hexagonal RbGe$_{3}$TaO$_{9}$ in P-6c2
functional: r²SCAN
vibrational entropy S$_{vib}$ at T = 50 K: 36 J/(mol K)
vibrational entropy S$_{vib}$ at T = 100 K: 99 J/(mol K)
vibrational entropy S$_{vib}$ at T = 200 K: 214 J/(mol K)
vibrational entropy S$_{vib}$ at T = 298 K: 308 J/(mol K)
vibrational entropy S$_{vib}$ at T = 600 K: 511 J/(mol K)
vibrational entropy S$_{vib}$ at T = 1000 K: 678 J/(mol K)

rhombohedral CaIrZnGe in R3m
functional: r²SCAN
formation energy relative to the convex hull: 114 meV per atom
E$_{coh}$: 4.14 eV atom⁻¹
DOS at the Fermi level: 0.36 per eV per atom
bare Sommerfeld coefficient: 3.40 mJ/(mol K²)
mass density: 7.62 g/cc
formation energy E$_{f}$ calculated with spin–orbit coupling (SOC): -0.495 eV atom⁻¹

orthorhombic Ca$_{4}$Au in Fdd2
functional: r²SCAN
formation energy relative to the convex hull: 53 meV per atom
E$_{coh}$: 2.70 eV atom⁻¹
DOS at the Fermi level: 0.73 per eV per atom
bare Sommerfeld coefficient: 8.65 mJ/(mol K²)
mass density: 3.09 g/cc
formation energy E$_{f}$ calculated with spin–orbit coupling (SOC): -0.357 eV atom⁻¹

tetragonal La$_{3}$Mn$_{2}$Si$_{2}$N$_{3}$ in I4/mmm
functional: r²SCAN
formation energy relative to the convex hull: 18 meV per atom
E$_{coh}$: 5.33 eV atom⁻¹
DOS at the Fermi level: 0.18 per eV per atom
bare Sommerfeld coefficient: 4.1 mJ/(mol K²)
mass density: 6.22 g/cc

matsubaraite (Sr$_{4}$Ti$_{5}$Si$_{4}$O$_{22}$) in C2/m
functional: r²SCAN
vibrational entropy S$_{vib}$ at T = 50 K: 35 J/(mol K)
vibrational entropy S$_{vib}$ at T = 100 K: 140 J/(mol K)
vibrational entropy S$_{vib}$ at T = 200 K: 388 J/(mol K)
vibrational entropy S$_{vib}$ at T = 298 K: 609 J/(mol K)
vibrational entropy S$_{vib}$ at T = 600 K: 1106 J/(mol K)
vibrational entropy S$_{vib}$ at T = 1000 K: 1522 J/(mol K)

TiW7 in R-3m
functional: r²SCAN
formation energy relative to the convex hull: 3 meV per atom
E$_{coh}$: 7.62 eV atom⁻¹
DOS at the Fermi level: 0.34 per eV per atom
bare Sommerfeld coefficient: 6.32 mJ/(mol K²)
mass density: 17.49 g/cc
formation energy E$_{f}$ calculated with spin–orbit coupling (SOC): -0.053 eV atom⁻¹

orthorhombic Yb$_{2}$Ni$_{3}$B$_{6}$ in Cmmm
functional: r²SCAN
formation energy relative to the convex hull: 15 meV per atom
E$_{coh}$: 5.54 eV atom⁻¹
DOS at the Fermi level: 0.89 per eV per atom
bare Sommerfeld coefficient: 23.0 mJ/(mol K²)
mass density: 8.66 g/cc
formation energy E$_{f}$ calculated with spin–orbit coupling (SOC): -0.547 eV atom⁻¹

(11-20) hexagonal V$_{2}$NAs surface in P6$_{3}$/mmc, 4.6 Å thick film
functional: PBEsol+DMFT
electronic heat capacity coefficient: 16.936 mJ/(mol K²)

monoclinic CuCd$_{2}$GaS$_{4}$ in Cm
functional: r²SCAN
vibrational entropy S$_{vib}$ at T = 50 K: 43.2 J/(mol K)
vibrational entropy S$_{vib}$ at T = 100 K: 104.0 J/(mol K)
vibrational entropy S$_{vib}$ at T = 200 K: 202.4 J/(mol K)
vibrational entropy S$_{vib}$ at T = 298 K: 272.8 J/(mol K)
vibrational entropy S$_{vib}$ at T = 600 K: 406.4 J/(mol K)
vibrational entropy S$_{vib}$ at T = 1000 K: 506.4 J/(mol K)

tetragonal MgNi$_{2}$RhC in P4/mmm
functional: r²SCAN
formation energy relative to the convex hull: 35 meV per atom
E$_{coh}$: 4.99 eV atom⁻¹
DOS at the Fermi level: 0.58 per eV per atom
bare Sommerfeld coefficient: 6.85 mJ/(mol K²)
mass density: 7.34 g/cc

tetragonal SrMg$_{2}$SnSi in I4mm
functional: r²SCAN
formation energy relative to the convex hull: 38 meV per atom
E$_{coh}$: 3.05 eV atom⁻¹
DOS at the Fermi level: 0.24 per eV per atom
bare Sommerfeld coefficient: 2.80 mJ/(mol K²)
mass density: 3.72 g/cc
formation energy E$_{f}$ calculated with spin–orbit coupling (SOC): -0.424 eV atom⁻¹

tetragonal Ti$_{2}$WNbC$_{4}$ in P4mm
functional: PBEsol+DMFT
electronic heat capacity coefficient: 7.376 mJ/(mol K²)

alpha-Ta$_{3}$Ge
functional: r²SCAN
molar heat capacity at constant volume at 50 K: 33.2 J/(mol K)
molar heat capacity at constant volume at 100 K: 68.0 J/(mol K)
molar heat capacity at constant volume at 200 K: 89.2 J/(mol K)
molar heat capacity at constant volume at 298 K: 94.8 J/(mol K)
molar heat capacity at constant volume at 600 K: 98.4 J/(mol K)
molar heat capacity at constant volume at 1000 K: 99.2 J/(mol K)

tetragonal TiTaPdAu in P4mm
functional: r²SCAN
formation energy relative to the convex hull: 45 meV per atom
E$_{coh}$: 5.47 eV atom⁻¹
DOS at the Fermi level: 0.42 per eV per atom
bare Sommerfeld coefficient: 4.00 mJ/(mol K²)
mass density: 13.38 g/cc
formation energy E$_{f}$ calculated with spin–orbit coupling (SOC): -0.447 eV atom⁻¹

orthorhombic LaRhIn$_{4}$ in Cmcm
functional: r²SCAN
formation energy relative to the convex hull: 0.0 meV per atom
E$_{coh}$: 3.79 eV atom⁻¹
DOS at the Fermi level: 0.35 per eV per atom
bare Sommerfeld coefficient: 4.92 mJ/(mol K²)
mass density: 8.17 g/cc

orthorhombic SnSi$_{7}$ in Cmm2
functional: r²SCAN
lowest zone-center optical phonon frequency (negative if imaginary): 85.76 cm⁻¹
directionally averaged linear coefficient of thermal expansion (CTE) at 300 K: 2.784 10⁻⁶/K
mean Gruneisen parameter ⟨γ⟩ (300 K): 0.446
C$_{p}$ at 300 K: 164.96 J/(mol K)
entropy at 298.15 K: 178.40 J/(mol K)

tetragonal Ti$_{12}$ZnIn$_{3}$ in P4/mmm
functional: r²SCAN
formation energy relative to the convex hull: 14 meV per atom
E$_{coh}$: 4.22 eV atom⁻¹
DOS at the Fermi level: 0.62 per eV per atom
bare Sommerfeld coefficient: 23.4 mJ/(mol K²)
mass density: 5.62 g/cc

rhombohedral Zr$_{6}$CO in R32
functional: r²SCAN
formation energy relative to the convex hull: 51 meV per atom
E$_{coh}$: 6.56 eV atom⁻¹
DOS at the Fermi level: 0.87 per eV per atom
bare Sommerfeld coefficient: 16.48 mJ/(mol K²)
mass density: 6.42 g/cc

BiGaCr2S6 in P21/m
functional: r²SCAN
vibrational entropy S$_{vib}$ at T = 50 K: 28 J/(mol K)
vibrational entropy S$_{vib}$ at T = 100 K: 82 J/(mol K)
vibrational entropy S$_{vib}$ at T = 200 K: 193 J/(mol K)
vibrational entropy S$_{vib}$ at T = 298 K: 277 J/(mol K)
vibrational entropy S$_{vib}$ at T = 600 K: 441 J/(mol K)
vibrational entropy S$_{vib}$ at T = 1000 K: 567 J/(mol K)

monoclinic Y$_{2}$Ti$_{4}$Cu$_{3}$N$_{3}$ in C2/c
functional: r²SCAN
formation energy relative to the convex hull: 71 meV per atom
E$_{coh}$: 5.48 eV atom⁻¹
DOS at the Fermi level: 0.65 per eV per atom
bare Sommerfeld coefficient: 18.5 mJ/(mol K²)
mass density: 6.06 g/cc

tetragonal Mg$_{3}$In$_{4}$Ga in I4/mmm
functional: r²SCAN
formation energy relative to the convex hull: 51 meV per atom
E$_{coh}$: 2.27 eV atom⁻¹
DOS at the Fermi level: 0.40 per eV per atom
bare Sommerfeld coefficient: 7.52 mJ/(mol K²)
mass density: 5.54 g/cc

Mn2SiSe4 in Pnma
functional: r²SCAN
molar heat capacity at constant volume at 50 K: 60.2 J/(mol K)
molar heat capacity at constant volume at 100 K: 114.1 J/(mol K)
molar heat capacity at constant volume at 200 K: 150.5 J/(mol K)
molar heat capacity at constant volume at 298 K: 162.4 J/(mol K)
molar heat capacity at constant volume at 600 K: 171.5 J/(mol K)
molar heat capacity at constant volume at 1000 K: 173.6 J/(mol K)

HfRuNiAl in F-43m
functional: PBEsol+DMFT
electronic heat capacity coefficient: 7.428 mJ/(mol K²)

monoclinic K$_{2}$U$_{2}$PuTe$_{6}$ in C2/m
functional: r2SCAN+rVV10
formation energy relative to the convex hull: 32 meV per atom
E$_{coh}$: 4.20 eV atom⁻¹
DOS at the Fermi level: 0.38 per eV per atom
bare Sommerfeld coefficient: 9.9 mJ/(mol K²)
mass density: 6.08 g/cc
formation energy E$_{f}$ calculated with spin–orbit coupling (SOC): -1.218 eV atom⁻¹